Calculated properties

- NaCdVO4 (Cmcm): r2SCAN elastic constant (C11) 151 GPa, elastic constant (C12) 47.9 GPa, elastic constant (C13) 57.1 GPa, elastic constant (C22) 149 GPa, elastic constant (C23) 76.7 GPa, elastic constant (C33) 159 GPa
- AgBF₄ (#63): r²SCAN shifted to the HSE06 gap refractive index at 589 nm (along a) 1.44, refractive index at 589 nm (along b) 1.45, refractive index at 589 nm (along c) 1.44
- L12 FeNi3 (Pm-3m): optB88-vdW lattice constant a 3.537 Å [expt.: a = 3.552 Å (ordered Cu3Au type)]
- LiMnTiF6 (P321): r²SCAN+U energy above hull 0.0 meV/atom, density 3.58 g/cm³ [expt.: density 3.571 g/cm³ (trigonal, LiMnGaF6 type, X-ray density)]
- NpCsGeI₆ (#5): r²SCAN+U volume 52.3 Å³ per atom
- Zn4MnTe4Se (I-4): r²SCAN+rVV10 shear modulus 22.1 GPa, Young's modulus 58.1 GPa, Poisson ratio 0.32, density 5.48 g/cm³, hydrostatic bulk modulus 52.6 GPa, universal anisotropy index 0.71
- Sr2OPo (P4/nmm): LDA lowest optical phonon at the zone centre (negative if imaginary) 39.84 cm⁻¹
- Ga₅Cu₄Ca₂ (#71): r2SCAN resistivity times mean free path along worst axis 28.8 ×10⁻¹⁶ Ω m²
- PaY₂Rb₂Se₆ (#12): r²SCAN+rVV10 formation energy -1.93 eV per atom
- KBaYSi2O7 (P21/c), Na on Ba's site: r²SCAN with HSE06 band edges (remark: further charges may be stable) emission width at 300 K (electron capture at charge 0) 0.77 eV
- In₉Sc₂Ca (#123), neutral Hᵢ, supercell of 24 atoms: LDA density of states within about 0.4 eV of the Fermi level 0.464 states/eV per atom
- Hf3MnRh2 (P4/mmm): r2SCAN mean interband ε2 from 800 to 2500 nm 25
- heterosite FePO₄: r²SCAN+U highest phonon frequency 1232 cm-1, highest longitudinal phonon frequency at gamma 1232 cm-1, mean phonon frequency 492 cm-1, Debye temperature of the mean phonon frequency 945 K, widest phonon gap 217 cm-1, zero point energy 91.6 meV/atom
- AgTeSe3 (C2/m): r²SCAN+rVV10 electrons per atom (filled shells, Ag 4d) 9.8, band centre from the Fermi level (filled shells, Ag 4d) -4.12 eV, electrons per atom (filled shells, Te 5s) 1.9, band centre from the Fermi level (filled shells, Te 5s) -12.00 eV, electrons per atom (filled shells, Te 5p) 3.5, band centre from the Fermi level (filled shells, Te 5p) -4.44 eV
- MoCrO₃(01-12) surface (#148): r²SCAN+U surface energy 1.57 J/m²
- Ba₃Al₂P₄O₁₆ (#2): r2SCAN formation energy -3.02 eV per atom
- NH₄SnSO₄F (#14): r²SCAN+rVV10 formation energy -1.26 eV per atom
- Ga₄Co₅Ge (#123): r2SCAN nearest neighbours (Co–Ga) 2.47 Å, nearest neighbours (Co–Ge) 2.47 Å
- In₃ZnAsTe₄ (#1), cell parameters taken from ZnIn₃AsSe₄: r2SCAN lowest optical phonon at the zone centre (negative if imaginary) 57.19 cm⁻¹, mean electronic relative permittivity 10.24, long-wavelength refractive index (mean over directions) 3.200
- Ga₃AuZr₂ (#69): r2SCAN reflectance (450 nm) 52 %, reflectance (550 nm) 51 %, reflectance (633 nm) 51 %, reflectance (650 nm) 51 %
- ReSnS₂Se₂ (#187): rVV10 lowest optical phonon at the zone centre (negative if imaginary) 26.06 cm⁻¹
- MnZn₄O₅ (#8): r2SCAN mean field temperature 322 K, Curie Weiss temperature -312 K, magnon bandwidth 34 meV
- WNb₆Ta (#38): r2SCAN mean Bader charge (Ta) -0.09 e, mean Bader charge (Nb) 0.18 e, mean Bader charge (W) -1.01 e
- ordered Hf₀.₅Zr₀.₅O₂ (#4), N_O, 2a site at (0.43, 0.14, 0.37): r²SCAN with HSE06 band edges (remark: further charges may be stable) emission width at 300 K (electron capture at charge 0) 0.64 eV
- NbVGaC (P-3m1): r2SCAN absorption of a small sphere in water (400 to 700 nm) 11 μm²/μm³, absorption of a small sphere in water (700 to 1350 nm) 5.3 μm²/μm³
- LaP (#194), temperature: 900, bands: hse06, carriers: electrons, doping: 19: strained cells' stresses (r²SCAN) longitudinal modulus, as AMSET was given it 133 GPa
- LiZr3 (Pmmn): r2SCAN (remark: doubtful) electron-phonon coupling constant λ 1.231, electrons' mean free path at 300 K 1.188 nm
- SnCo₆La₁₂ (#204): r2SCAN (remark: the magnetic order is undecided) largest atomic moment 0.94 μB, magnetisation 0.01 T, size of the spin polarisation at Fermi level 1 %, lead of parallel spins over the best other order -17 meV per magnetic atom
- PuCe₂K₃Se₆ (#12): HSE06 computed least direct gap 2.83 eV
- ordered Mg₀.₅Zn₀.₅S (#26), Mgᵢ, under the most favorable growth conditions for the defect: r²SCAN with HSE06 band edges formation energy with Fermi level in mid gap 1.48 eV
- ordered Cs₀.₅Rb₀.₅CdSb₀.₅As₀.₅ (#99): HSE06 computed band gap 0.48 eV
- AlCr₂C (#166): r2SCAN unscreened plasma energy of free electrons 1.57 eV, least unscreened plasma energy over polarisations 1.02 eV, lowest plasmon 13.92 eV, plasmonic quality −ε1/ε2 at 633 nm 0.18, sunlight absorbed by an opaque piece 46 %, daylight through a 10 nm film 26 %